HSE06 gives a Si antisite on the Mg site in bridgmanite (MgSiO3) (remark: further charges may be stable) a (+2/+1) double donor level above the valence band of 4.83 eV, a (+2/+1) double donor level below the conduction band of 3.10 eV, a (+1/0) donor level above the valence band of 5.21 eV, a (+1/0) donor level below the conduction band of 2.72 eV, a (0/-2) transition level above the valence band of 7.01 eV and a (0/-2) transition level below the conduction band of 0.93 eV.
r2SCAN with HSE06 band edges gives a Li substitutional on Mg in BaAg2MgV2O8 (#147) (remark: further charges may be stable) a (0/-1) acceptor level above the valence band of 0.94 eV and a (0/-1) acceptor level below the conduction band of 3.48 eV.
HSE06 predicts that a Si substitutional on Hf complexed with an Y substitutional on Hf in monoclinic HfO2 (#14) (remark: some electrons of Si_Hf–Y_Hf(-2) may be the host's own; some electrons of Si_Hf–Y_Hf(-3) may be the host's own) has a (-2/-3) triple acceptor level above the valence band of 5.23 eV and a (-2/-3) triple acceptor level below the conduction band of 0.46 eV.
r2SCAN with HSE06 band edges gives the S vacancy in Ruddlesden–Popper Nd2Ti2O5S2 (remark: further charges may be stable; 4f levels left out) a (+2/+1) double donor level above the valence band of 2.02 eV, a (+2/+1) double donor level below the conduction band of 0.01 eV and a (+1/0) donor level below the conduction band of 0.00 eV.
r²SCAN gives a Sc substitutional on Al complexed with the N vacancy in wurtzite AlN a (+3/+2) triple donor level above the valence band of -0.03 eV, a (+2/+1) double donor level above the valence band of 0.51 eV, a (+1/0) donor level above the valence band of 3.03 eV, a (0/-1) acceptor level above the valence band of 3.61 eV and a (-1/-2) double acceptor level above the valence band of 4.58 eV.
DD-RSH-CAM predicts that the O vacancy in La3YO6 (#148) (Wyckoff site 18f, x = 0.03, y = 0.21, z = 0.41) (remark: further charges may be stable) has a (+2/+1) double donor level above the valence band of 3.83 eV, a (+2/+1) double donor level below the conduction band of 2.87 eV, a (+1/0) donor level above the valence band of 5.04 eV and a (+1/0) donor level below the conduction band of 1.66 eV.
r2SCAN with HSE06 band edges gives a Li substitutional on Mg in beta-NaFeO2-type MgSiN2 (remark: further charges may be stable) a (0/-1) acceptor level above the valence band of 1.06 eV and a (0/-1) acceptor level below the conduction band of 4.47 eV.
r2SCAN+rVV10 with HSE06 band edges predicts that interstitial Ag in BaAgSb (#194) has a (+1/-1) transition level above the valence band of 0.35 eV and a (+1/-1) transition level below the conduction band of 0.15 eV.